DFT results

Crystal  Symmetry  Functional  Unit cell volume (Z = 2) [Å³]
N₂ScTa  No. 194  DFT (PBEsol)  84.29